Simulation summary

cubic MgAg(100) grown on rock-salt MgO(100) | r2SCAN+rVV10 | shortest interatomic distance across the interface 2.62 Å | interface dipole potential 1.13 eV
chalcopyrite MgGeAs2(110) on tetragonal AgInS2(110), coincidence cell 3 | DFT-HSE06 (remark: this method missed its lab check) | VBM of the film relative to the substrate 0.72 eV | CBM of the film relative to the substrate 0.78 eV
Ag4 Ba1 S3 [Cmcm] | r2SCAN shifted to the HSE06 gap | theoretical onset–gap separation (E_onset − E_gap) 0.05 eV | threshold energy for direct absorption of 10 per micrometer 2.60 eV | α_dir(589 nm) 6.1 per μm | ideal PCE at 0.5 μm absorber thickness (direct transitions only) 30.3 %
ZnGa3ON3 [P1], C on O's site, site 1a at 0.16 0.83 0.45 | r2SCAN with HSE06 band edges (remark: further charges may be stable) | unpaired electron count at charge 0 2 | unpaired electron count at charge -1 1 | unpaired electron count at charge -2 0.00
U2 Zr1 [P6/mmm] | DFT-r2SCAN | lowest zone-center optical phonon frequency (negative if imaginary) 108.9 cm^-1
hexagonal Na3As(0001) grown on trigonal BaMg2As2(0001) | r2SCAN+rVV10 | ideal work of separation (W_sep) 0.736 J m-2 | shortest interatomic distance across the interface 2.63 Å | interface dipole potential -1.42 eV
V3N2 [R-3c] | DFT-r2SCAN | density of states at the Fermi energy 0.70 per eV per atom
Ag3 S2 Se2 Ta1 [Cmm2], evaluated at temperature T = 300 K | r2SCAN+rVV10 | κ_L,a 1.3 W/m·K | b-axis lattice thermal conductivity 1.5 W/m·K | κ_L,c 1.4 W/m·K